DFT results

## monoclinic InAsOF5 in C2/m
SevenNet-0 (machine-learned potential) results
unit-cell volume: 470.5 Å³
number of atoms in the cell: 32
volume per atom: 14.70 Å³

## cubic ZnAg2Mg in Fm-3m
DFT-PBEsol results
unit cell volume (16 atoms): 259.2 Å³
volume per atom: 16.20 Å³

## trigonal AlB2Sb3 in P3m1
DFT-PBEsol results
volume of the unit cell: 127.2 Å³
number of atoms in the cell: 6

## monoclinic AlGa3N2As2 in Pm
DFT-r2SCAN results
cell volume V: 131.6 Å³
number of atoms in the cell: 8

## monoclinic LaAsS in P2_1/m
r²SCAN+rVV10 results
cell volume V: 287.3 Å³
number of formula units Z: 4

## hexagonal MoVP2 in P6_3/mmc
DFT-r2SCAN results
unit cell volume: 110.6 Å³
number of atoms in the cell: 8

## tetragonal CrTa4Ge2Si in I4/mcm
DFT-PBE results
unit cell volume (32 atoms): 502.7 Å³

## orthorhombic W6NbTa in Amm2
DFT-PBEsol results
remark: doubtful: it relaxed to a cell whose proportions differ from the given one's by over 8%
cell volume: 771.3 Å³
number of formula units Z: 6
volume per atom: 16.07 Å³

## PtNi3Se6 in R3
DFT-PBEsol results
cell volume V (hexagonal axes): 527.2 Å³
number of formula units Z: 3

## trigonal ZrHf2O6 in P-3m1
DFT-PBE results
volume of the unit cell: 98.77 Å³
number of atoms in the cell: 9

## monoclinic Ga6AsSb5 in Cm
DFT-r2SCAN results
unit cell volume: 667.0 Å³
number of formula units Z: 2

## Ta2Nb2CN in P-3m1
r²SCAN+SOC results
volume of the unit cell (6 atoms): 82.29 Å³